Simulation summary

In7Pt2Sc (I4/mmm, no. 139) | DFT-r2SCAN | Drude plasma energy ħΩ_p: 5.58 eV | rms band velocity at the Fermi level: 8.38 ×10⁵ m/s | λ × ρ0: 13.7 ×10⁻¹⁶ Ω m² | smallest intraband plasma frequency: 4.51 eV | maximum Drude plasma frequency: 6.05 eV | electrical resistivity times electron mean free path (ρ·λ) for transport along the best axis: 11.6 ×10⁻¹⁶ Ω m²
La3Pt2Si3 (Cmcm, no. 63) | DFT-r2SCAN | Drude plasma energy ħΩ_p: 2.17 eV | rms band velocity at the Fermi level: 3.43 ×10⁵ m/s | λ × ρ0: 38.0 ×10⁻¹⁶ Ω m² | smallest intraband plasma frequency: 1.41 eV | maximum Drude plasma frequency: 2.79 eV | electrical resistivity times electron mean free path (ρ·λ) for transport along the best axis: 24.9 ×10⁻¹⁶ Ω m²
InNi5Se (P4/mmm, no. 123) | DFT-r2SCAN | Drude plasma energy ħΩ_p: 2.99 eV | rms band velocity at the Fermi level: 2.72 ×10⁵ m/s | λ × ρ0: 16.5 ×10⁻¹⁶ Ω m² | smallest intraband plasma frequency: 2.93 eV | maximum Drude plasma frequency: 3.12 eV | electrical resistivity times electron mean free path (ρ·λ) for transport along the best axis: 16.4 ×10⁻¹⁶ Ω m²
WCo2Rh (Amm2) | DFT-r2SCAN | Drude plasma energy ħΩ_p: 2.57 eV | rms band velocity at the Fermi level: 2.50 ×10⁵ m/s | λ × ρ0: 21.8 ×10⁻¹⁶ Ω m² | smallest intraband plasma frequency: 2.24 eV | maximum Drude plasma frequency: 3.00 eV | electrical resistivity times electron mean free path (ρ·λ) for transport along the best axis: 14.9 ×10⁻¹⁶ Ω m²
CaNbRu (P4/nmm, no. 129) | DFT-r2SCAN | Drude plasma energy ħΩ_p: 3.13 eV | rms band velocity at the Fermi level: 3.31 ×10⁵ m/s | λ × ρ0: 18.2 ×10⁻¹⁶ Ω m² | smallest intraband plasma frequency: 1.84 eV | maximum Drude plasma frequency: 3.61 eV | electrical resistivity times electron mean free path (ρ·λ) for transport along the best axis: 14.0 ×10⁻¹⁶ Ω m²
BaGaIr2P (I4mm, no. 107) | DFT-r2SCAN | Drude plasma energy ħΩ_p: 2.95 eV | rms band velocity at the Fermi level: 5.98 ×10⁵ m/s | λ × ρ0: 34.4 ×10⁻¹⁶ Ω m² | smallest intraband plasma frequency: 2.55 eV | maximum Drude plasma frequency: 3.62 eV | electrical resistivity times electron mean free path (ρ·λ) for transport along the best axis: 24.9 ×10⁻¹⁶ Ω m²
GaMn4Mo (F-43m, no. 216) | DFT-r2SCAN | Drude plasma energy ħΩ_p: 2.67 eV | rms band velocity at the Fermi level: 1.94 ×10⁵ m/s | λ × ρ0: 14.4 ×10⁻¹⁶ Ω m²
Pd2InSe3 (P-3m1) | DFT-r2SCAN | Drude plasma energy ħΩ_p: 3.02 eV | rms band velocity at the Fermi level: 4.24 ×10⁵ m/s | λ × ρ0: 25.5 ×10⁻¹⁶ Ω m² | smallest intraband plasma frequency: 2.59 eV | maximum Drude plasma frequency: 3.22 eV | electrical resistivity times electron mean free path (ρ·λ) for transport along the best axis: 23.1 ×10⁻¹⁶ Ω m²
ordered TiFeNiGa0.5Al0.5 (P-4m2, no. 115) | DFT-r2SCAN | Drude plasma energy ħΩ_p: 3.41 eV | rms band velocity at the Fermi level: 3.66 ×10⁵ m/s | λ × ρ0: 15.9 ×10⁻¹⁶ Ω m² | smallest intraband plasma frequency: 3.40 eV | maximum Drude plasma frequency: 3.41 eV | electrical resistivity times electron mean free path (ρ·λ) for transport along the best axis: 15.4 ×10⁻¹⁶ Ω m²
AgRh2Si (P4/mmm, no. 123) | DFT-r2SCAN | Drude plasma energy ħΩ_p: 5.54 eV | rms band velocity at the Fermi level: 5.95 ×10⁵ m/s | λ × ρ0: 10.8 ×10⁻¹⁶ Ω m² | smallest intraband plasma frequency: 4.51 eV | maximum Drude plasma frequency: 5.99 eV | electrical resistivity times electron mean free path (ρ·λ) for transport along the best axis: 9.25 ×10⁻¹⁶ Ω m²
Ag3Ga2La (C2/m, no. 12) | DFT-r2SCAN | Drude plasma energy ħΩ_p: 3.90 eV | rms band velocity at the Fermi level: 4.70 ×10⁵ m/s | λ × ρ0: 16.3 ×10⁻¹⁶ Ω m² | smallest intraband plasma frequency: 3.26 eV | maximum Drude plasma frequency: 4.58 eV | electrical resistivity times electron mean free path (ρ·λ) for transport along the best axis: 11.7 ×10⁻¹⁶ Ω m²
Zr4CON2 (P2/m) | DFT-r2SCAN | Drude plasma energy ħΩ_p: 5.48 eV | rms band velocity at the Fermi level: 7.10 ×10⁵ m/s | λ × ρ0: 12.3 ×10⁻¹⁶ Ω m² | smallest intraband plasma frequency: 4.08 eV | maximum Drude plasma frequency: 6.41 eV | electrical resistivity times electron mean free path (ρ·λ) for transport along the best axis: 9.38 ×10⁻¹⁶ Ω m²
FeRuTa6 (I4/mmm, no. 139) | DFT-r2SCAN | Drude plasma energy ħΩ_p: 4.34 eV | rms band velocity at the Fermi level: 5.11 ×10⁵ m/s | λ × ρ0: 14.8 ×10⁻¹⁶ Ω m² | smallest intraband plasma frequency: 3.33 eV | maximum Drude plasma frequency: 4.76 eV | electrical resistivity times electron mean free path (ρ·λ) for transport along the best axis: 12.4 ×10⁻¹⁶ Ω m²
CeIrAlH2 (P63/mmc) | DFT-r2SCAN | Drude plasma energy ħΩ_p: 2.89 eV | rms band velocity at the Fermi level: 3.30 ×10⁵ m/s | λ × ρ0: 20.8 ×10⁻¹⁶ Ω m² | smallest intraband plasma frequency: 2.50 eV | maximum Drude plasma frequency: 3.06 eV | electrical resistivity times electron mean free path (ρ·λ) for transport along the best axis: 18.8 ×10⁻¹⁶ Ω m²
As6MnPd (C2/m, no. 12) | DFT-r2SCAN | Drude plasma energy ħΩ_p: 2.87 eV | rms band velocity at the Fermi level: 3.85 ×10⁵ m/s | λ × ρ0: 25.7 ×10⁻¹⁶ Ω m² | smallest intraband plasma frequency: 2.75 eV | maximum Drude plasma frequency: 3.02 eV | electrical resistivity times electron mean free path (ρ·λ) for transport along the best axis: 23.4 ×10⁻¹⁶ Ω m²
Rh5V (Cmmm, no. 65) | DFT-r2SCAN | Drude plasma energy ħΩ_p: 5.48 eV | rms band velocity at the Fermi level: 4.66 ×10⁵ m/s | λ × ρ0: 8.33 ×10⁻¹⁶ Ω m² | smallest intraband plasma frequency: 4.56 eV | maximum Drude plasma frequency: 6.08 eV | electrical resistivity times electron mean free path (ρ·λ) for transport along the best axis: 6.82 ×10⁻¹⁶ Ω m²